We ran DFT-r2SCAN on Ba on Hf's site next to a vacancy of O in monoclinic HfO2 (P21/c) (remark: the host may rearrange around Ba_Hf–v_O(+2); a lower state of Ba_Hf–v_O(+2) may be missing; the host may rearrange around Ba_Hf(0)) and found that its association energy ((Ba_{Hf}–V_{O})⁺² formed from Ba_{Hf}⁰ + V_{O}⁺², > 0 is attractive) is 1.78 eV.